## SrPdGa (space group Pnma)
r2SCAN results
energy above hull: 43 meV/atom
cohesive energy: 3.59 eV/atom
states at Fermi level: 0.59 per eV per atom
unenhanced Sommerfeld coefficient: 4.17 mJ/(mol K²)
density: 6.54 g/cm³

## Nd2PdPb (space group Pnma)
PET-OMat, harmonic, on a structure that the potential relaxed and DFT didn't results
ratio of the lowest phonon gap's upper edge to its lower (1 if there is no gap) by a learned potential: 1.08
zero-point energy by a learned potential: 15.9 meV per atom
vibrational entropy at 298 K by a learned potential: 198.0 J/(mol K)

## Nb₂VRh (space group Ama2)
PBEsol+DMFT results
electronic heat capacity coefficient γ: 9.996 mJ/(mol K²)

## amorphous SiCNH (atomic ratio Si:C:N:H = 45:23:11:21, 2.408 g/cc)
r2SCAN+rVV10 results
remark: a learned potential made the glass
vibrational entropy at 300 K: 1.24 k_B per atom
zero-point energy: 124 meV/atom

## BaMnFeP₂ (space group I4̄m2)
r2SCAN results
energy above hull: 50 meV/atom
cohesive energy: 4.22 eV/atom
states at Fermi level: 0.27 per eV per atom
unenhanced Sommerfeld coefficient: 3.20 mJ/(mol K²)
density: 5.11 g/cm³

## Sr₂CoIrIn₄ (space group Amm2)
PBEsol+DMFT results
electronic heat capacity coefficient γ: 20.432 mJ/(mol K²)

## Cu₂CrSe₄ (space group C2)
PBEsol+DMFT results
electronic heat capacity coefficient γ: 6.419 mJ/(mol K²)

## RhPtAuIn (space group Pmmm)
r2SCAN results
energy above hull: 54 meV/atom
cohesive energy: 4.51 eV/atom
states at Fermi level: 0.82 per eV per atom
unenhanced Sommerfeld coefficient: 7.76 mJ/(mol K²)
density: 15.44 g/cm³
formation energy with spin-orbit coupling: -0.276 eV/atom

## Pd₂O₃ (space group C2/m)
r2SCAN results
energy above hull: 6 meV/atom
cohesive energy: 3.85 eV/atom
states at Fermi level: 0.15 per eV per atom
unenhanced Sommerfeld coefficient: 1.75 mJ/(mol K²)
density: 7.64 g/cm³

## La2InGe (space group Amm2)
r2SCAN results
energy above hull: 48 meV/atom
cohesive energy: 4.34 eV/atom
states at Fermi level: 0.48 per eV per atom
unenhanced Sommerfeld coefficient: 4.48 mJ/(mol K²)
density: 6.44 g/cm³

## AmI₅ (space group Cm)
r2SCAN+rVV10 results
cohesive energy: 2.51 eV/atom
states at Fermi level: 0.60 per eV per atom
unenhanced Sommerfeld coefficient: 8.46 mJ/(mol K²)
density: 5.65 g/cm³
formation energy with spin-orbit coupling: -0.864 eV/atom

## Mg13TeS12 (space group C2/m)
r2SCAN, harmonic, at constant volume results
harmonic heat capacity at 298 K by r2SCAN: 588 J/(mol K)